Computed values

Sr-La-Mg compound SrLa<sub>3</sub>Mg<sub>4</sub> (Pmmm, no. 47)
functional: r2SCAN
remark: metallic, and in good metals electrons carry most of the heat
B/G: 1.61
longitudinal sound velocity: 3.82 km s⁻¹
speed of sound (transverse waves): 2.22 km s⁻¹
v<sub>m</sub>: 2.47 km s⁻¹
T<sub>D</sub>: 230 K
theoretical minimum κ<sub>L</sub>: 0.45 W m⁻¹ K⁻¹

La<sub>2</sub>Cu(SeO<sub>3</sub>)<sub>4</sub> (P2<sub>1</sub>/c, no. 14)
functional: r2SCAN
B/G: 2.33
longitudinal sound velocity: 4.15 km s⁻¹
speed of sound (transverse waves): 2.17 km s⁻¹
v<sub>m</sub>: 2.43 km s⁻¹
T<sub>D</sub>: 288 K
theoretical minimum κ<sub>L</sub>: 0.75 W m⁻¹ K⁻¹

Ti3TaMn8 (P3m1)
functional: r2SCAN
remark: metallic, and in good metals electrons carry most of the heat
B/G: 0.90
longitudinal sound velocity: 5.54 km s⁻¹
speed of sound (transverse waves): 3.71 km s⁻¹
v<sub>m</sub>: 4.05 km s⁻¹
T<sub>D</sub>: 498 K
theoretical minimum κ<sub>L</sub>: 1.2 W m⁻¹ K⁻¹

kieserite-type MgSeO<sub>4</sub>·H<sub>2</sub>O (C2/c, no. 15)
functional: r2SCAN
B/G: 1.79
longitudinal sound velocity: 5.28 km s⁻¹
speed of sound (transverse waves): 2.99 km s⁻¹
v<sub>m</sub>: 3.32 km s⁻¹
T<sub>D</sub>: 448 K
theoretical minimum κ<sub>L</sub>: 1.3 W m⁻¹ K⁻¹

Y-Pd-Al compound Y<sub>3</sub>Pd<sub>4</sub>Al<sub>7</sub> (C2/m, no. 12)
functional: r2SCAN
remark: metallic, and in good metals electrons carry most of the heat
B/G: 2.40
longitudinal sound velocity: 5.44 km s⁻¹
speed of sound (transverse waves): 2.82 km s⁻¹
v<sub>m</sub>: 3.15 km s⁻¹
T<sub>D</sub>: 356 K
theoretical minimum κ<sub>L</sub>: 0.89 W m⁻¹ K⁻¹

Ca2Zn17 (R-3m)
functional: r2SCAN
remark: metallic, and in good metals electrons carry most of the heat
B/G: 1.69
longitudinal sound velocity: 4.66 km s⁻¹
speed of sound (transverse waves): 2.68 km s⁻¹
v<sub>m</sub>: 2.97 km s⁻¹
T<sub>D</sub>: 353 K
theoretical minimum κ<sub>L</sub>: 0.88 W m⁻¹ K⁻¹

La<sub>8</sub>PdAs<sub>3</sub>Te<sub>4</sub> (R-3m, no. 166)
functional: r²SCAN+rVV10
remark: metallic, and in good metals electrons carry most of the heat
B/G: 1.90
longitudinal sound velocity: 4.05 km s⁻¹
speed of sound (transverse waves): 2.25 km s⁻¹
v<sub>m</sub>: 2.51 km s⁻¹
T<sub>D</sub>: 237 K
theoretical minimum κ<sub>L</sub>: 0.48 W m⁻¹ K⁻¹

BaCa<sub>2</sub>ZnS<sub>4</sub> (barium calcium zinc sulfide) (Cmcm, no. 63)
functional: r2SCAN
B/G: 1.76
longitudinal sound velocity: 5.23 km s⁻¹
speed of sound (transverse waves): 2.97 km s⁻¹
v<sub>m</sub>: 3.30 km s⁻¹
T<sub>D</sub>: 340 K
theoretical minimum κ<sub>L</sub>: 0.74 W m⁻¹ K⁻¹